Im-3m Ra(100) on R-3m BaTiF6(10-10) was studied in r²SCAN+rVV10 (remark: this method failed a lab check: work of separation), where its work of separation equals 1.07 J/m². Al2SrH2 (#164) was studied in revTPSS, where its density of states within about 0.2 eV of the Fermi level equals 0.055 states/eV per atom.